DFT results

MACE-MPA-0 (machine-learned potential) run on Mn3CoP4 (Pm) finished: unit cell volume (8 atoms) = 90.50 Å³
r2SCAN meta-GGA run on BaFe3Ge5 (P6/mmm, no. 191) finished: unit cell volume (Z = 1) = 179.8 Å³, volume per atom = 19.98 Å³
SevenNet-l3i5+D3(BJ) (machine-learned potential) run on Al4As3Sb (Cm) finished: unit cell volume = 393.3 Å³, number of formula units Z = 2, volume per atom = 24.58 Å³
PW91 run on PbAl2ZrO6 (P4/mmm, no. 123) finished: unit cell volume (Z = 1) = 104.9 Å³
r2SCAN meta-GGA run on Ta2MoN5 (P321, no. 150) finished: unit cell volume = 279.4 Å³, number of atoms in the cell = 24
GGA-PBE run on Pb2ScNbO6 (P4/mmm, no. 123) finished: unit cell volume = 137.5 Å³, number of atoms in the cell = 10
vdW-DF2 run on Be2SiO4 (R-3, no. 148) finished: unit cell volume (hexagonal axes) = 1166 Å³, number of formula units Z = 18
r2SCAN meta-GGA run on CaAuAs (Cmcm, no. 63) finished: unit cell volume (Z = 4) = 268.4 Å³
HSE06 hybrid DFT run on WSi (P4/nmm) finished: unit cell volume = 55.59 Å³, number of formula units Z = 2
r2SCAN meta-GGA run on MgPdAl (Imma, no. 74) finished: unit cell volume (12 atoms) = 198.5 Å³, volume per atom = 16.54 Å³
r²SCAN+rVV10 run on Ba11InSb9 (Iba2, no. 45) finished: unit cell volume (84 atoms) = 3296 Å³
r²SCAN+rVV10 run on Zr3Te4 (P6_3/m, no. 176) finished: unit cell volume = 420.6 Å³, number of formula units Z = 2, volume per atom = 30.04 Å³
r2SCAN meta-GGA run on Hf4Al3 (P6/mmm, no. 191) finished: unit cell volume = 133.4 Å³, number of formula units Z = 1
r2SCAN meta-GGA run on Mg12Ni2Pb3 (I4/mmm, no. 139) finished: unit cell volume = 729.6 Å³, number of formula units Z = 2
GGA-PBEsol run on Mn2RuAuSb2 (P-4m2, no. 115) finished: unit cell volume = 116.0 Å³, number of formula units Z = 1, volume per atom = 19.33 Å³
r2SCAN meta-GGA run on Li2PdSi (P42/mmc) finished: unit cell volume (8 atoms) = 103.2 Å³
HSE06 hybrid DFT run on Li2BeSiTe4 (I-4, no. 82) finished: unit cell volume (Z = 2) = 436.0 Å³
GGA-PBEsol run on Sc3Pd2In4 (P-6, no. 174) finished: unit cell volume (Z = 1) = 178.9 Å³
PBEsol+D3(BJ) run on cinnabar-type HgTe finished: unit cell volume (6 atoms) = 167.9 Å³
r2SCAN meta-GGA run on CuBS2 (P2_1, no. 4) finished: unit cell volume (8 atoms) = 126.2 Å³, volume per atom = 15.78 Å³
r2SCAN meta-GGA run on Al2SnO5 (Pbam, no. 55) finished: unit cell volume = 196.6 Å³, number of atoms in the cell = 16
r²SCAN+rVV10 run on RbGa3 (I-4m2, no. 119) finished: unit cell volume = 581.0 Å³, number of atoms in the cell = 24, volume per atom = 24.21 Å³
r2SCAN meta-GGA run on MgNi4O5(O2)2 (P2/c) finished: unit cell volume = 341.0 Å³, number of formula units Z = 2
GGA-PBEsol run on CoPtPdNi (Pmmm, no. 47) finished: unit cell volume (4 atoms) = 51.26 Å³